Sn3As2 (P-3m1) by r²SCAN → volume of the unit cell 310.4 Å³, number of atoms in the cell 10, volume per atom 31.04 Å³
Li (I4/mmm) by r²SCAN → volume of the conventional unit cell 41.96 Å³, number of atoms in the cell 2, volume per atom 20.98 Å³
TiAg5S4 (P-1) by r2SCAN+rVV10 → volume of the unit cell 1492 Å³, number of atoms in the cell 80
ZrSbH3 (Cmcm) by GGA-PBE → unit cell volume (20 atoms) 242.4 Å³
WMoSr2O8 (I-4) by LDA → cell volume V 333.3 Å³, number of atoms in the cell 24
GaZn2Mn (P4/mmm) by r²SCAN → cell volume V 55.88 Å³, number of formula units Z 1, volume per atom 13.97 Å³
Fr4ClBr3 (Pm-3m) by PET-MAD-S 1.6 (machine-learned potential) → unit cell volume 394.4 Å³, number of formula units Z 1, volume per atom 49.30 Å³
Sn3Si5 (Cm) by LAK → unit cell volume 417.1 Å³, number of formula units Z 2
Mo3Te5 (P-1) by r2SCAN+rVV10 → unit cell volume (80 atoms) 2050 Å³
SrLi2Na2P2 (R-3m) by LC-ωPBE → volume of the unit cell (hexagonal axes, Z = 3) 425.5 Å³
delta-Ni2Al3 (P-3m1) by EAM (force field) → unit-cell volume (5 atoms) 78.67 Å³
InAlBa2O5 (Fmm2) by r²SCAN → conventional cell volume 559.8 Å³, number of atoms in the cell 36
GdCu (Pm-3m) by PET-OMat-S (machine-learned potential) → unit cell volume 43.08 Å³, number of formula units Z 1
AlHfMg (P3) by r²SCAN → unit cell volume (78 atoms) 1539 Å³
FeNaCs2F6 (Fm-3m) by MACE-MPA-0 (machine-learned potential) → unit cell volume (Z = 4) 719.9 Å³
Ni2HfLaGe2 (P-3m1) by LAK → unit-cell volume 113.2 Å³, number of formula units Z 1
TaO5N (P21/c) by r2SCAN+rVV10 → unit cell volume 312.5 Å³, number of formula units Z 4, volume per atom 11.16 Å³
InBa2Te4 (P21/m) by GGA-PBEsol → volume of the conventional unit cell (Z = 2) 513.6 Å³
rock-salt LuS (Fm-3m) by GGA-PBEsol → volume of the conventional unit cell (Z = 4) 149.4 Å³
Ca4GeTe5 (I4) by GGA-PBEsol → unit-cell volume (20 atoms) 607.5 Å³
FeNa5O3 (Ama2) by r²SCAN → volume of the conventional unit cell (36 atoms) 541.4 Å³, volume per atom 15.04 Å³
Pt2CsS3 (R-3m) by r2SCAN+rVV10 → conventional cell volume (hexagonal axes, 36 atoms) 908.3 Å³, volume per atom 25.23 Å³
W2CaSrO8 (I-4) by PET-OMAD-S (machine-learned potential) → unit-cell volume 326.8 Å³, number of formula units Z 2
PdNiCa2 (Immm) by GGA-PBEsol → cell volume (Z = 2) 159.9 Å³, volume per atom 19.99 Å³